DFT results

BaMgPt₂Al in I4̄m2; PET-OMAD-S (machine-learned potential); unit cell volume: 212.6 Å³; number of atoms in the cell: 10
hcp Hf; DFT-r2SCAN; cell volume V: 44.72 Å³; number of atoms in the cell: 2
Cs₂NaFeH₆ in P3̄m1; DFT-r2SCAN; cell volume: 185.8 Å³; number of formula units Z: 1; volume per atom: 18.58 Å³
Cs2SnZn2Te4 in C2/m; PET-MAD-S 1.6 (machine-learned potential); cell volume (18 atoms): 651.6 Å³
TiIrCo₂Si₄ in Pm; DFT-PBEsol; unit cell volume (8 atoms): 98.96 Å³; volume per atom: 12.37 Å³
VCo₂B₆ in P6/mmm; DFT-r2SCAN; unit cell volume (9 atoms): 69.57 Å³
CsRbBr₂F₁₂ in R3̄m; DFT-HSE06; volume of the conventional unit cell (hexagonal axes): 883.6 Å³; number of formula units Z: 3
TiTa in P4/nmm; vdW-DF3-opt1; volume of the conventional unit cell: 68.53 Å³; number of atoms in the cell: 4
Au₂InAl₃ in P4̄m2; DFT-r2SCAN; volume of the unit cell: 116.5 Å³; number of formula units Z: 1
RbLaS2 in P-3m1; DFT-r2SCAN; unit cell volume: 124.9 Å³; number of formula units Z: 1
K₃VTe₄ in I4̄3m; DFT-r2SCAN; cell volume: 609.4 Å³; number of atoms in the cell: 16
Te₃SeO₈ in Ama2; MACE-MPA-0+D3(BJ) (machine-learned potential); conventional cell volume (Z = 4): 779.5 Å³
CdZn₃S₄ in P3m1; DFT-r2SCAN; volume of the conventional unit cell: 167.4 Å³; number of formula units Z: 1; volume per atom: 20.93 Å³
Hf₃Bi in Pm3̄n; r2SCAN+rVV10; volume of the conventional unit cell: 176.3 Å³; number of atoms in the cell: 8
Cu₂SnSiP₄ in Aem2; DFT-r2SCAN; unit-cell volume: 616.8 Å³; number of formula units Z: 4
FrRuCl₆ in R3̄; DFT-r2SCAN (remark: not the ground state); unit cell volume (hexagonal axes, Z = 3): 710.6 Å³